Computed values

Formula  Symmetry  Functional  Result
CsPbF5  Imma, no. 74  r2SCAN  E above hull 8 meV atom⁻¹; cohesive energy of the solid 3.57 eV per atom; calculated density 4.73 g cm⁻³; formation energy per atom including spin-orbit coupling -2.402 eV per atom
Rb2SrTa2O7  I4/mmm, no. 139  r2SCAN  E above hull 0.0 meV atom⁻¹; cohesive energy of the solid 6.24 eV per atom; calculated density 6.74 g cm⁻³; formation energy per atom including spin-orbit coupling -2.980 eV per atom
Rb4Ba2SnSb4  Cc, no. 9  r²SCAN+rVV10  E above hull 0.0 meV atom⁻¹; cohesive energy of the solid 2.84 eV per atom; calculated density 4.30 g cm⁻³; formation energy per atom including spin-orbit coupling -0.801 eV per atom
K3TaS4  Pnma  r²SCAN+rVV10  E above hull 0.0 meV atom⁻¹; cohesive energy of the solid 4.41 eV per atom; calculated density 3.09 g cm⁻³; formation energy per atom including spin-orbit coupling -1.480 eV per atom
RbLaHgSe3  Cmcm  r²SCAN+rVV10  E above hull 0.0 meV atom⁻¹; cohesive energy of the solid 3.80 eV per atom; calculated density 5.85 g cm⁻³; formation energy per atom including spin-orbit coupling -1.493 eV per atom
CsPbPdF6  Imma, no. 74  r2SCAN  E above hull 30 meV atom⁻¹; cohesive energy of the solid 3.67 eV per atom; calculated density 5.52 g cm⁻³; formation energy per atom including spin-orbit coupling -2.200 eV per atom
Ba2WS5  I4mm, no. 107  r²SCAN+rVV10  E above hull 57 meV atom⁻¹; cohesive energy of the solid 5.06 eV per atom; calculated density 4.75 g cm⁻³; formation energy per atom including spin-orbit coupling -1.529 eV per atom
C30H24Cl2CuN4O2  P-1  r²SCAN+rVV10  E above hull 224 meV atom⁻¹; cohesive energy of the solid 5.15 eV per atom; calculated density 1.57 g cm⁻³
SbF4  P2_1/c, no. 14  r²SCAN+rVV10  E above hull 0.0 meV atom⁻¹; cohesive energy of the solid 3.77 eV per atom; calculated density 4.35 g cm⁻³; formation energy per atom including spin-orbit coupling -2.494 eV per atom
Zn2SnSiN4  I-4, no. 82  r2SCAN  E above hull 26 meV atom⁻¹; cohesive energy of the solid 4.25 eV per atom; calculated density 5.89 g cm⁻³; formation energy per atom including spin-orbit coupling -0.500 eV per atom
K3AgPu2O9  P-3m1  r²SCAN+U  E above hull 74 meV atom⁻¹; calculated density 6.25 g cm⁻³
Na2PtH4  I4/mmm, no. 139  r2SCAN  E above hull 0.0 meV atom⁻¹; cohesive energy of the solid 2.90 eV per atom; calculated density 4.53 g cm⁻³; formation energy per atom including spin-orbit coupling -0.441 eV per atom
C8H8BrNO2  P2_1/c, no. 14  r²SCAN+rVV10  E above hull 284 meV atom⁻¹; cohesive energy of the solid 4.83 eV per atom; calculated density 1.86 g cm⁻³
K9InSe7  P2_1/c, no. 14  r²SCAN+rVV10  E above hull 0.0 meV atom⁻¹; cohesive energy of the solid 3.01 eV per atom; calculated density 3.08 g cm⁻³
Mg5ZnO6  C2/m, no. 12  r2SCAN  E above hull 15 meV atom⁻¹; cohesive energy of the solid 4.99 eV per atom; calculated density 4.18 g cm⁻³
Sr2ZrTiO6  P4mm, no. 99  r2SCAN  E above hull 47 meV atom⁻¹; cohesive energy of the solid 6.58 eV per atom; calculated density 5.16 g cm⁻³